Simulation summary

Q: What does r2SCAN meta-GGA give for MgMnVS₄ [Imm2]?
A: The closest V–S contact distance is 2.39 Å, the closest Mg–S contact distance is 2.41 Å and the closest Mn–S contact distance is 2.44 Å.

Q: What does r2SCAN+rVV10 give for C(0001) (P6₃/mmc) on a ThIr₅(0001) (P6/mmm) substrate?
A: The work of separation is 1.34 J m⁻² and the shortest film–substrate distance is 2.20 Å.

Q: What does r2SCAN meta-GGA give for Y₅Ir₂Sb [I4/mcm]?
A: The ΔEf is -0.9 eV/atom.

Task: estimate the r2SCAN meta-GGA result for Cu3Al [Pmmn].
Answer: intraband plasma frequency Ωp 8.2 eV, Fermi velocity vF (rms) 1.01 ×10⁶ m/s, ħω_ln 18 meV, coupling-weighted RMS phonon energy 23 meV, Eliashberg function moment 2∫ω α²F(ω) dω 140 meV² and median phonon energy weighted by α²F(ω)/ω 18 meV

Q: What does r2SCAN+rVV10 give for P42/mnm IrO2(100) on R-3m Bi(01-12)?
A: The work of separation is 1.75 J m⁻², the shortest film–substrate distance is 2.20 Å and the work function of IrO₂ minus that of Bi is 2.15 eV.

Q: What does r2SCAN meta-GGA give for Zr₂Cu₃Zn₉ [Cmcm]?
A: The Drude plasma energy ħΩ_p is 2.94 eV, the Fermi-surface rms average of vF is 3.31 ×10⁵ m/s, the ρ·λ is 20.2 ×10⁻¹⁶ Ω m², the ħω_p,min is 2.73 eV, the maximum plasma energy ħω_p is 3.20 eV and the ρλ product along the best axis is 17.9 ×10⁻¹⁶ Ω m².

Task: estimate the r2SCAN+rVV10 result for ZnIn₂Se₃S [P1].
Answer: linear pressure coefficient of Eg 22.5 meV/GPa, theoretical change in band gap per unit volumetric strain -0.88 eV, theoretical hydrostatic deformation potential of the lowest direct gap (dE/d ln V) -0.88 eV and bulk modulus of elasticity 39.1 GPa

Q: What does SevenNet-0 (machine-learned potential) give for a neutral Mo-site vacancy (V_Mo) (site 1 of 2) in W₃Mo₄ [I4/mmm] (35-atom supercell, Mo-rich conditions)?
A: The defect formation energy is 2.4 eV.

Q: What does r2SCAN meta-GGA give for Fe₄Al [I4/m] (remark: has imaginary modes)?
A: The most negative phonon frequency is -64 1/cm and the maximum phonon frequency is 369 1/cm.

Task: estimate the r2SCAN meta-GGA result for TlLa₂NbW₂O₁₂ [C2/c] (temperature: 300).
Answer: c-axis κ_lat at 300 K from first-principles Boltzmann transport (r²SCAN) 0.92 W m-1 K-1

Task: estimate the r2SCAN meta-GGA result for a neutral O-site vacancy (V_O) (next to 2 Ga and 1 W) in Ga₂MnWO₈ [Cmmm] (periodic cell with 24 atoms).
Answer: net spin magnetic moment per cell 8 Bohr magnetons and largest on-site spin moment 3.360 Bohr magnetons

Task: estimate the r2SCAN+rVV10 result for LaInS₂ [R3m].
Answer: energy spacing of the two uppermost valence bands 1.45 eV